DFT results

Na₂O₄SrZn₂ (space group #12) by r²SCAN => energy separation between the two highest valence bands 0.07 eV
F₅GaPd (space group #71) by HSE => calculated smallest valence-to-conduction band separation at the same k-point 3.54 eV
Zn2FeSbO6 (space group R3) by r²SCAN+U => magnitude of the spin contribution to the iron magnetic moment in the presence of SOC 4.00 μB
BiIrS₂ (space group #166) by r²SCAN => wavelength at the reflectance minimum 720 nm, reflectance at the dip 40 %
C₆HfMo₂Ta₄Zr (space group #6) by HSE => calculated electronic band gap 0.0 eV
YAg2GaS4 (space group P1), Nd on Y's site, site 1a at 0.86 0.08 0.44, in the growth that favours it most by r²SCAN with HSE06 band edges => defect formation energy at mid-gap 0.10 eV
Sc2C (space group P63/mmc) by GGA-PBEsol => crystal density 3.201 g cm⁻³, average nearest-neighbor distance ⟨dNN⟩ 2.252 Å, lattice parameter a 3.276 Å, cell parameter along the c axis 11.38 Å, d_min(Sc–any atom) 2.252 Å
Pd₂Y₂Zn₁₅ (space group #166) by r²SCAN => (ρλ)_max (worst transport axis) 20.0 ×10⁻¹⁶ Ω m²
Ru₂SeTe₃ (space group #6) by r²SCAN+rVV10 => bare plasma frequency ωpl 1.57 eV, r.m.s. Fermi speed 2.88 ×10⁵ m/s, electrical resistivity times electron MFP 77.0 ×10⁻¹⁶ Ω m², minimum unscreened plasma frequency 1.43 eV, ωp,max 1.82 eV, ρ × λ (best axis) 55.4 ×10⁻¹⁶ Ω m²
CsCl-type CoFe, at T = 600 K by r²SCAN => cubic-to-harmonic force ratio in percent at classical thermal displacements 16, percent of heat-carrying phonon scattering due to four-phonon processes 32, off-diagonal contribution to lattice thermal conductivity in percent 0.00
CaGaN (space group #129) by r²SCAN => free-carrier plasma energy without interband screening 4.22 eV, minimum Drude plasma frequency over polarization directions 1.92 eV, lowest bulk plasmon energy 12.58 eV, threshold photon energy ħω_ib for interband absorption 0.52 eV, solar absorptivity of the opaque material 53 %, VLT (10 nm film) 61 %
CdHg₂SeTe₂ (space group #36), V_Se center by r²SCAN+rVV10 with HSE06 band edges (remark: further charges may be stable) => trap level Et − Ev (+2/0) 0.18 eV, trap depth Ec − Et (+2/0) 0.30 eV
LaNa₂PaSe₄ (space group #10) by r²SCAN+rVV10 => DOS(EF) (with SOC) 0.44 per eV per atom
CaSe₅Y₄ (space group #87) by r²SCAN => spectral reflectance R(λ) at 450 nm 6 %, spectral reflectance R(λ) at 550 nm 41 %, spectral reflectance R(λ) at 633 nm 69 %, spectral reflectance R(λ) at 650 nm 72 %
AlCd₂N₄P (space group #31) by MGGAC => harmonic mean of the directional hole effective masses 1.364 m0
Ga₂Ni₃Pt₃ (space group #47) by r²SCAN => magnitude of the spin contribution to the nickel magnetic moment in the presence of SOC 0.57 μB, total spin magnetic moment with spin-orbit coupling 1.78 μB per formula unit
B2 barium selenide by r²SCAN+rVV10 => average phonon frequency of the Ba atoms 73 cm-1, average phonon frequency of the Se atoms 109 cm-1
V₂O₅ (vanadium pentoxide) (space group #12), holes by HSE06 + SOC => Seebeck coefficient S at T = 900 K and doping concentration 1e+18 cm⁻³ 851 uV/K, Seebeck coefficient S at T = 900 K and doping concentration 1e+19 cm⁻³ 653 uV/K, Seebeck coefficient S at T = 900 K and doping concentration 1e+20 cm⁻³ 454 uV/K, Seebeck coefficient S at T = 900 K and doping concentration 1e+21 cm⁻³ 257 uV/K
Fe5Si3 (space group P63/mcm), Rh substituting for Si, 1 in 12 by BEEF-vdW (remark: doubtful: the cells may differ in a second way, such as a distortion that only some of them made, so their differences needn't come from the stated change) => DOS near EF (about ±0.4 eV) 0.819 states/eV per atom, DOS spin polarization near EF -47.08 %, cell spin magnetic moment 37.13 μB, maximum spin magnetic moment on a single atom 2.631 μB
AlS₆Ti₃ (space group #2) by r²SCAN => Vzz(Al) -0.57 ×10²¹ V/m², asymmetry parameter η of the Al EFG tensor 1, magnitude of the Al quadrupole coupling constant 2.02 MHz, highest Al NQR frequency 0.536 MHz
MoV₆ (space group #148), (0001) in-plane biaxial strain of -3% by GGA-PBEsol (remark: without LO-TO splitting) => highest Γ-point phonon frequency 277 cm-1
Ca₂HgO₃ (space group #166) by MACE-MPA-0 (machine-learned potential) (remark: without LO-TO splitting) => highest Γ-point phonon frequency 684 cm-1
O₈TiZr₃ (space group #121), V_O center, 8i position, fractional coordinates 0.21, 0.21, 0.16 by DD-RSH-CAM (remark: further charges may be stable) => trap level Et − Ev (+2/0) 4.66 eV, trap depth Ec − Et (+2/0) 1.47 eV
CuRhScZr (space group #216), (001) in-plane biaxial strain of +0.75% by BLYP => DOS near EF (about ±0.2 eV) 0.779 states/eV per atom, mean Fermi speed 3.733 10⁵ m/s
In2Ga2As3Sb (space group P3m1), -0.5% biaxial strain in the (0001) plane by r²SCAN => lattice parameter a 4.207 Å, cell parameter along the c axis 14.08 Å, crystal density 5.505 g cm⁻³, average nearest-neighbor distance ⟨dNN⟩ 2.551 Å, minimum distance from As to its nearest neighbors 2.469 Å, d_max from As to its first coordination shell 2.629 Å
La₁₁Pd₄Zn₉ (space group #65) by r²SCAN => lanthanum 5d density of states at the Fermi energy per eV per lanthanum atom 1.09, lanthanum 4f density of states at the Fermi energy per eV per lanthanum atom 0.13, palladium 4d density of states at the Fermi energy per eV per palladium atom 0.092, zinc 3d density of states at the Fermi energy per eV per zinc atom 0.012
Sr-åkermanite (strontium magnesium disilicate) (space group #113) by r²SCAN (remark: signs depend on the cell's orientation) => r41 0.20 pm/V, r63 0.07 pm/V
amorphous TiO2, Cu on Ti's site, mean over sites by HSE (remark: this method failed its lab check; a learned potential made the glass) => trap level Et − Ev (-1/-2) 1.29 eV, trap depth Ec − Et (-1/-2) 2.95 eV, trap level Et − Ev (-2/-3) 3.59 eV, trap depth Ec − Et (-2/-3) 0.65 eV
K₂NdS₄Sm (space group #10) by r²SCAN+rVV10 => energy separation between the two highest valence bands 0.00 eV
BaZrTi2O7 (space group C2) by GGA-PBEsol => V/N 15 Å^3/atom
Li2BeH4 (space group I-42m) by HSE => calculated smallest valence-to-conduction band separation at the same k-point 6.73 eV, calculated Eg (with SOC) 5.24 eV
MgZn5S5Se (space group P3m1), neutral Zn vacancy (site 5 of 5), 36-atom cell by GGA-PBEsol => calculated E_LUMO − E_HOMO 0.000 eV